Calculated properties

* As2Se3 (C2/m), Ge on As's site, site 4i at 0.3 0 0.86, in the growth that favours it most: r2SCAN+rVV10 with HSE06 band edges formation energy with the Fermi level at midgap 0.53 eV
* monoclinic SrSe$_{2}$F$_{10}$ (C2/c): r2SCAN+rVV10 shifted to the HSE06 gap optical absorption edge at 1 μm⁻¹ (direct transitions only) 6.54 eV, computed excess of the optical onset over the energy gap 0.13 eV, optical absorption edge at 10 μm⁻¹ (direct transitions only) 6.66 eV, 589 nm absorption coefficient due to k-conserving transitions 0.00 per μm, theoretical maximum power conversion efficiency of a 0.5 μm thick solar cell from direct absorption 0.0 %
* hexagonal CaFe$_{6}$Ge$_{6}$ (P6/mmm): r²SCAN (remark: metallic, and in good metals electrons carry most of the heat) Pugh's ratio B/G 1.46, longitudinal elastic wave velocity (v$_{l}$) 5.63 km s⁻¹, transverse wave speed c$_{T}$ 3.37 km s⁻¹, mean acoustic wave velocity 3.73 km s⁻¹, Debye temperature 457 K, amorphous limit of the lattice thermal conductivity 1.2 W m⁻¹ K⁻¹
* tetragonal MgIr$_{2}$Ga (P4/mmm), ε$_{biax}$ = +1.5% in the (100) plane: PBEsol average volume per atom 14 Å^3/atom